Q: What does DFT (r2SCAN) give for trigonal I1 O6 Pd1 Tl1 in P312?
A: The electron density of states mass is 2.2 m_e, the effective density of conduction states at 300 K is 8.4e+19 per cm³, the distance to the next conduction band is 0.58 eV, the hole mass is 0.76 m_e, the hole density of states mass is 0.86 m_e and the effective density of valence states at 300 K is 2e+19 per cm³.

Q: What does DFT (r2SCAN) give for inverse Heusler Mn$_2$CoSi in F$\bar{4}$3m?
A: The states at the Fermi level is 0.46 per eV per atom.

Task: estimate the r2SCAN+rVV10 result for rhombohedral Na1 Nd1 S2 in R$\bar{3}$m (remark: 4f moments left out).
Answer: net moment 0.00 μB/atom

Task: estimate the hybrid DFT (HSE06) result for orthorhombic Au1 Ir1 Mo1 V1 in Pmmm.
Answer: lowest optical phonon at the zone centre (negative if imaginary) 67.73 cm⁻¹

Task: estimate the HSE06 + SOC result for CB electrons in orthorhombic Ca$_2$Si in Pnma.
Answer: Seebeck coefficient at 900 K (doping 1e+18 per cm³) -383 μV/K, Seebeck coefficient at 900 K (doping 1e+19 per cm³) -396 μV/K, Seebeck coefficient at 900 K (doping 1e+20 per cm³) -229 μV/K and Seebeck coefficient at 900 K (doping 1e+21 per cm³) -107 μV/K

Q: What does PET-OMAD-S (machine-learned potential) give for hexagonal ordered Mg$_{0.5}$Zn$_{1.5}$Pd in P6/mmm?
A: The shear modulus (Hill average) is 41.90 GPa, the Young's modulus (Hill average) is 111.4 GPa, the elastic constant C11 is 142.9 GPa, the elastic constant C12 is 80.17 GPa, the elastic constant C13 is 79.23 GPa and the elastic constant C33 is 238.0 GPa.

Task: estimate the DFT (r2SCAN) result for orthorhombic Ir2 V1 Zn2 in Cmmm.
Answer: Curie Weiss temperature 234 K

Q: What does HSE06 + SOC give for CB electrons in tetragonal ordered BeTe$_{0.5}$S$_{0.5}$ in I$\bar{4}$2d?
A: The highest power factor over relaxation time (300 K) is 8.2 ×10¹⁰ W/(m K² s), the highest power factor over relaxation time (600 K) is 24 ×10¹⁰ W/(m K² s) and the highest power factor over relaxation time (900 K) is 41 ×10¹⁰ W/(m K² s).

Q: What does DFT (r2SCAN) give for tetragonal As4 Hf2 Ni4 Zr1 in I$\bar{4}$2m?
A: The density is 8.614 g/cm³, the mean distance to the nearest neighbour is 2.458 Å, the lattice constant a is 5.767 Å, the lattice constant c is 11.39 Å and the mean distance from the As site to its 4 nearest neighbours is 2.487 Å.

Task: estimate the r2SCAN+rVV10 result for orthorhombic Br2 Cl2 Cu1 K2 in Cmmm.
Answer: energy above hull 17 meV/atom, cohesive energy 3.13 eV/atom and density 2.94 g/cm³

Task: estimate the DFT (PBEsol) result for orthorhombic Ga2 N3 Sc1 in Cmc2$_1$.
Answer: energy of formation -0.94 eV/atom

Q: What does HSE06+D3 give for cubic Be1 Po1 in F$\bar{4}$3m?
A: The energy of formation is -0.10 eV/atom.

Q: What does r2SCAN with HSE06 band edges give for S on the N site in orthorhombic Ca3 N3 V1 in Cmcm (Wyckoff position 8g (0.19, 0.62, 0.25), chemical potential limit giving the lowest defect formation energy)?
A: The formation energy with Fermi level at valence band top (charge 0) is 1.94 eV and the formation energy with Fermi level at valence band top (charge -1) is 3.85 eV.

Q: What does r2SCAN+rVV10 give for amorphous In45Ga28Ge27 oxide (remark: a learned potential made the glass)?
A: The mean Born charge (Ga) is 2.97 e, the mean Born charge (Ge) is 3.52 e, the mean Born charge (In) is 3.28 e and the mean Born charge (O) is -1.98 e.

Task: estimate the DFT (r2SCAN) result for tetragonal As2 Cu1 Sc1 in I4/mmm.
Answer: mean Bader charge (Sc) 1.63 e, mean Bader charge (Cu) 0.10 e and mean Bader charge (As) -0.87 e

Q: What does DFT (r2SCAN) give for tetragonal Al1 Au4 Mg1 Mn2 in P4/mmm (remark: metallic, and in good metals electrons carry most of the heat)?
A: The bulk over shear modulus is 3.49, the longitudinal sound speed is 3.69 km/s, the transverse sound speed is 1.68 km/s, the mean sound speed is 1.89 km/s, the Debye temperature is 221 K and the minimum lattice thermal conductivity is 0.60 W/(m K).